Mg2NiIn8 in P4/mmm | DFT (r2SCAN) | unit-cell volume (Z = 1): 250.9 Å³
NiW4 in #87 | MACE-MPA-0 (machine-learned potential) | unit-cell volume (Z = 2): 151.6 Å³ | volume per atom: 15.16 Å³
Cu4GeS6Si in #8 | PET-OMat-S (machine-learned potential) | unit-cell volume: 440.5 Å³ | number of atoms in the cell: 24
B1 indium arsenide | DFT-PBEsol | unit-cell volume (Z = 4): 180.1 Å³ | volume per atom: 22.51 Å³
PdRhSc2 in #123 | hybrid DFT (HSE06) | unit-cell volume (4 atoms): 68.93 Å³ | volume per atom: 17.23 Å³
Pd7Cu in Fm-3m | DFT (r2SCAN) | unit-cell volume: 465.9 Å³ | number of atoms in the cell: 32 | volume per atom: 14.56 Å³
Sr3Cu2Ge4 in C2/m | DFT (r2SCAN) | unit-cell volume: 427.5 Å³ | number of atoms in the cell: 18
C2SiTaV2 in #156 | DFT-PBEsol | unit-cell volume: 133.8 Å³ | number of formula units Z: 2 | volume per atom: 11.15 Å³
RbAgH2I4 in I222 | r2SCAN+D3(BJ) | unit-cell volume: 533.3 Å³ | number of atoms in the cell: 16
Bi2Na2O3S in #44 | DFT-PBE | unit-cell volume (Z = 2): 330.0 Å³
tetragonal BaCu2S2 | DFT (r2SCAN) | unit-cell volume: 191.1 Å³ | number of formula units Z: 2
Ba3BSbO3 in P63/mmc | PET-OMat-S (machine-learned potential) | unit-cell volume: 408.8 Å³ | number of formula units Z: 2